Calculated properties

CaPbTi2O6 (Amm2, no. 38) / WC (remark: doubtful: it relaxed to a cell whose proportions differ from the given one's by over 8%) / unit-cell volume: 242.2 Å³ / number of formula units Z: 2
ScInGaN3 (Cm, no. 8) / DFT-LDA / unit-cell volume (24 atoms): 320.9 Å³
MgCd3Se4 (P-43m) / r²SCAN+rVV10 / unit-cell volume: 222.2 Å³ / number of formula units Z: 1
Ca3ZnO (Pm-3m, no. 221) / r2SCAN meta-GGA / unit-cell volume (5 atoms): 110.8 Å³